Calculated properties

formula & space group & method & result \\
\hline
YAuIn$_2$ & P4/mmm & DFT (r2SCAN) & Y-4d N(E$_F$) per eV per Y atom 0.78; Au-5d N(E$_F$) per eV per Au atom 0.12; In-5s N(E$_F$) per eV per In atom 0.038; In-5p N(E$_F$) per eV per In atom 0.31 \\
PuTc$_2$Ge$_2$C & P4/mmm & DFT (r2SCAN) & Pu-6d N(E$_F$) per eV per Pu atom 0.30; Pu-5f N(E$_F$) per eV per Pu atom 4.08; Tc-4d N(E$_F$) per eV per Tc atom 0.65; Ge-4s N(E$_F$) per eV per Ge atom 0.021; Ge-4p N(E$_F$) per eV per Ge atom 0.20; C-2p N(E$_F$) per eV per C atom 0.16 \\